Simulation summary

Crystal	Symmetry	Case	Functional	Remark	Result
PtRhSr6	No. 163	-	r2SCAN	-	nearest-neighbour bond length d(Sr–Rh) 2.97 Å; nearest-neighbour bond length d(Sr–Pt) 3.02 Å
ScLaO2S	No. 99	mobile electrons	HSE06 + SOC	-	maximum power factor divided by relaxation time at 300 K 9.2 ×10¹⁰ W/(m K² s); maximum power factor divided by relaxation time at 600 K 32 ×10¹⁰ W/(m K² s); maximum power factor divided by relaxation time at 900 K 56 ×10¹⁰ W/(m K² s)
Ca2ScRh5Si2	P4/mbm	-	r2SCAN	-	width of the hyperbolic frequency range 0.00 eV; ⟨ε2^inter⟩ (800–2500 nm) 35
GaCoSr	No. 129	-	r²SCAN+rVV10	-	wavelength at the reflectance minimum 460 nm; dip reflectance 42 %
cubic HfO2(110)/BeSe(110) heterojunction	-	-	r²SCAN+rVV10 with HSE06 band edges	-	band offset VBM(film) − VBM(substrate) -2.55 eV; band offset CBM(film) − CBM(substrate) -0.451 eV
Mo3VNb2	No. 123	-	r2SCAN	-	theoretical Eg 0.0 eV
Ag2HfSO6	Fm-3m	at 7.5 GPa	PBEsol	-	electron effective mass m* 0.33 m0
Im-3m Li(110) on P4132 Mo3Al2C(100), fit 3	-	-	r²SCAN+rVV10	-	work per unit area to separate the interface into two free surfaces 2.34 J m-2; shortest interfacial contact distance 2.04 Å; V_CPD -1.09 eV
AgLa2P2O	No. 12	Ag-site Hg (Hg_Ag), 1-in-6 replacement	r²SCAN+SOC	-	ΔE_sub 0.7 eV
NdGaO3	Pnma	-	r2SCAN	-	vibrational free energy at 50 K 61 meV atom⁻¹; vibrational free energy at 100 K 59 meV atom⁻¹; vibrational free energy at 200 K 50 meV atom⁻¹; vibrational free energy at 298 K 33 meV atom⁻¹; vibrational free energy at 600 K -57 meV atom⁻¹; vibrational free energy at 1000 K -233 meV atom⁻¹
SnCu5	No. 155	-	PBEsol	-	density of states N(E) averaged over approximately EF ± 0.4 eV 0.290 states/eV per atom
zirconium monotelluride	No. 187	evaluated at temperature T = 300 K	r2SCAN	metallic, and in good metals electrons carry most of the heat; the lattice part leaves out scattering by electrons, so may be too high	phononic part of the thermal conductivity 25 W m⁻¹ K⁻¹; lattice thermal conductivity κ_pure of isotopically pure material 28 W m⁻¹ K⁻¹; lattice thermal conductivity κL for 100 nm grains 14 W m⁻¹ K⁻¹; lattice contribution to the thermal diffusivity 15 mm²/s; volumetric heat capacity at constant volume 1.63 MJ/(m³ K); heat-capacity-weighted anharmonic linewidth-to-frequency ratio in percent 0.33
BaGaBO3F2	No. 176	-	r2SCAN	-	electron effective mass m* 0.51 m0
V3P2	No. 83	-	r2SCAN	metallic, and in good metals electrons carry most of the heat	K/G 1.37; longitudinal speed of sound 7.58 km s⁻¹; transverse wave speed cT 4.61 km s⁻¹; average sound speed v_avg 5.09 km s⁻¹; Debye temperature 643 K; κph,min 1.7 W m⁻¹ K⁻¹
GaSr4NaAs2Te3	No. 14	(12-3)-oriented surface	r2SCAN	-	surface energy γ 0.3 J m-2
Rh3Se2	No. 15	-	r2SCAN	-	perceptual lightness L* 80; CIELAB a* (+ red, − green) -1; b* value -1; C* 1